DFT results

Q: What does r2SCAN+rVV10 give for AgCoSeS [Cm]?
A: The volume of the unit cell is 438.4 Å³ and the number of atoms in the cell is 24.

Q: What does revTPSS give for LaSi₂ (lanthanum disilicide) [#213]?
A: The cell volume (12 atoms) is 260.1 Å³.

Q: What does r²SCAN give for CdMnCr₄S₈ [#216]?
A: The unit-cell volume (Z = 4) is 1057 Å³.

Task: estimate the r²SCAN result for Pd₆Cd₂H [#225].
Answer: unit cell volume 517.0 Å³ and number of formula units Z 4

Task: estimate the GGA-PBEsol result for Hg₃Zn₄Se₇ [#146].
Answer: conventional cell volume (hexagonal axes, 42 atoms) 1045 Å³

Task: estimate the PBE+U result for AgMnAsO4 [P-1].
Answer: cell volume (Z = 4) 398.2 Å³

Q: What does SevenNet-l3i5 (machine-learned potential) give for HfTaC₂ [#166]?
A: The volume of the unit cell (hexagonal axes, Z = 3) is 142.0 Å³.

Task: estimate the MACE-MPA-0 (machine-learned potential) result for CaFeOS [#36] (remark: doubtful: it relaxed to a cell whose proportions differ from the given one's by over 8%).
Answer: cell volume 291.5 Å³ and number of atoms in the cell 16